crystal; symmetry; theory; remark; result
Al3InP3Sb; Pm; DFT-r2SCAN; -; "volume of the conventional unit cell 190.3 Å³; number of formula units Z 1"
Sr24BiSb7(BO3)8; P-3m1; r²SCANh; -; "volume of the unit cell (64 atoms) 1350 Å³; volume per atom 21.10 Å³"
Cd2ZnMn6V3; Cmmm; DFT-PBEsol; doubtful; "cell volume 314.8 Å³; number of formula units Z 2; volume per atom 13.12 Å³"
ZrNiF6; Fm-3m; PET-OMat-S (machine-learned potential); -; conventional cell volume (32 atoms) 527.3 Å³